{"formula": "Na2TcPb", "sg": "R3m", "xc": "r2SCAN", "total magnetic moment per atom [μB per atom]": 0.00}
{"formula": "sinoite (disilicon dinitride oxide)", "case": "V_N-Al_Si complex", "xc": "PBE0", "remark": "Al_Si–v_N(+2) can rearrange into a lower defect; Al_Si–v_N can rearrange into a lower defect; v_N(+3) can rearrange into a lower defect; v_N can rearrange into a lower defect", "pairing energy (positive if bound) for Al_Si^{1-} + V_N^{3+} -> (Al_Si–V_N)^{2+} [eV]": 2.83}
{"formula": "interface between Pb3Fe and a-HfO2", "xc": "r2SCAN", "remark": "a learned potential made the glass", "work function of the separated electrode [eV]": 3.878, "unrelaxed W_sep [J/m2]": 0.342}
{"formula": "Ni8In2P", "sg": "P4/mmm", "xc": "r2SCAN", "abs. cross section per particle volume (small sphere in water, 400–700 nm) [μm²/μm³]": 21, "abs. cross section per particle volume (small sphere in water, 700–1350 nm) [μm²/μm³]": 3.7}
{"formula": "AgAl2O3Cl", "sg": "Cm", "xc": "optB88-vdW", "average electron effective mass [m_0]": 0.37}
{"formula": "Ti2NbMn2", "sg": "Cmcm", "xc": "r2SCAN", "mean Bader effective charge Q_B of Ti [e]": 0.95, "mean Bader effective charge Q_B of Nb [e]": 0.35, "mean Bader effective charge Q_B of Mn [e]": -1.12}
{"formula": "HfZrTiS6", "sg": "Cm", "xc": "HLE16", "remark": "doubtful", "⟨ε_∞⟩": 9.409, "n_avg (long-wavelength limit, mean over directions)": 3.067}
{"formula": "MgTi", "sg": "Cmme", "xc": "r2SCAN", "Ti quadrupolar coupling constant C_Q (absolute value) [MHz]": 3.69, "highest pure quadrupole resonance frequency of titanium [MHz]": 0.789}
{"formula": "KAgLaCl5", "sg": "C2/c", "xc": "r2SCAN+rVV10", "E_hull [meV per atom]": 115, "atomisation energy per atom [eV/atom]": 3.94, "mass per unit volume [g/cm³]": 3.14}
{"formula": "rhombohedral RbLuO2 (0001)/cubic BaSnO3 (110)", "xc": "r2SCAN+rVV10 with HSE06 band edges", "VBO (RbLuO2 − BaSnO3) [eV]": 2.45, "CBO (RbLuO2 − BaSnO3) [eV]": 5.04}
{"formula": "BaMgPF", "sg": "P4/nmm", "case": "at 600 K", "xc": "r2SCAN", "third-order anharmonic force in classically sampled thermal configurations as a percent of the harmonic force": 27, "4ph percentage of the scattering rate of heat-carrying modes": 13, "coherence contribution to lattice thermal conductivity in percent": 6}
{"formula": "LaSc2Ag2", "sg": "P4/mbm", "xc": "r2SCAN", "4d-projected electron count per Ag site in the occupied bands": 9.7, "occupied Ag 4d band centre relative to E_F [eV]": -5.13}
{"formula": "Na2ZrGe2O7", "sg": "P-1", "case": "absolute temperature 300 K", "xc": "r2SCAN", "third-order anharmonic force in classically sampled thermal configurations as a percent of the harmonic force": 16, "4ph percentage of the scattering rate of heat-carrying modes": 24, "coherence contribution to lattice thermal conductivity in percent": 38}
{"formula": "Si6As8Se3", "sg": "P3m1", "xc": "HSE06", "smallest HSE06 direct gap between the first and second conduction bands near the band edge (up to 5 eV) [eV]": 0.46, "limited electron density-of-states effective mass (HSE06) [m_0]": 0.41}
{"formula": "yttrium molybdate", "sg": "P-42_1m", "case": "point defect N_O, Wyckoff position 4e at (0.37, 0.87, 0.69)", "xc": "r2SCAN with HSE06 band edges", "E_ZPL (electron capture, initial charge 0) [eV]": 2.62, "lattice reorganization energy λ (e⁻ capture, initial q = 0) [eV]": 0.91, "mean phonon energy E_ph for capture of an electron by the 0 charge state [meV]": 71, "lower-bound estimate of the Huang–Rhys parameter S for electron trapping in charge state 0": 12.8, "classical energy barrier to non-radiative electron capture by the defect in charge state 0 [eV]": 0.80, "peak emission energy E_em for electron capture at charge 0 (if radiative) [eV]": 1.71}
{"formula": "MoNi2", "sg": "P6/mmm", "xc": "EAM (force field)", "lowest optical phonon frequency at Γ (imaginary shown as negative) [1/cm]": -28.15}
{"formula": "MgFeCrO4", "sg": "P4_122", "xc": "r2SCAN+U", "root-mean-square displacement of Mg along one axis at 0 K [angstrom]": 0.048, "root-mean-square displacement of Fe along one axis at 0 K [angstrom]": 0.039, "root-mean-square displacement of Cr along one axis at 0 K [angstrom]": 0.036, "root-mean-square displacement of O along one axis at 0 K [angstrom]": 0.051}
{"formula": "ordered Mg0.75Hg0.25S", "sg": "P-43m", "case": "point defect N_S", "xc": "r2SCAN with HSE06 band edges", "E_ZPL (electron capture, initial charge 0) [eV]": 2.13, "lattice reorganization energy λ (e⁻ capture, initial q = 0) [eV]": 0.62, "mean phonon energy E_ph for capture of an electron by the 0 charge state [meV]": 37, "lower-bound estimate of the Huang–Rhys parameter S for electron trapping in charge state 0": 16.7, "classical energy barrier to non-radiative electron capture by the defect in charge state 0 [eV]": 0.91, "peak emission energy E_em for electron capture at charge 0 (if radiative) [eV]": 1.51}
{"formula": "1T-tin diselenide", "sg": "P-3m1", "case": "uniaxial strain ε = +3% along [11-20]", "xc": "rVV10", "lowest optical phonon frequency at Γ (imaginary shown as negative) [1/cm]": 114.5}
{"formula": "Pd12PtCu3", "sg": "P4/mmm", "xc": "r2SCAN", "minimum Pd–Cu interatomic distance [angstrom]": 2.71, "d_NN(Pd–Pd) [angstrom]": 2.71, "minimum Pd–Pt interatomic distance [angstrom]": 2.73}
{"formula": "Pm-3m Sc3InN(110) on F-43m SiC(110)", "xc": "r2SCAN+rVV10", "shortest interatomic distance across the interface [angstrom]": 2.17, "interface dipole potential step ΔV [eV]": -2.27}
{"formula": "CaY2Ag2", "sg": "P4/mbm", "xc": "r2SCAN", "Drude plasma frequency [eV]": 2.54, "v_F,rms [×10⁵ m/s]": 2.50, "λ × ρ_0 [×10⁻¹⁶ Ω m²]": 21.0, "minimum plasma frequency [eV]": 2.50, "largest principal plasma frequency [eV]": 2.63, "ρλ along the most favorable axis [×10⁻¹⁶ Ω m²]": 20.5}
{"formula": "Td-niobium iridium tetratelluride", "xc": "r2SCAN+rVV10", "bulk resistivity times mean free path along the axis where the product is largest [×10⁻¹⁶ Ω m²]": 323}
{"formula": "ZrAsSe", "sg": "C2/m", "xc": "r2SCAN+rVV10", "B_0 [GPa]": 108}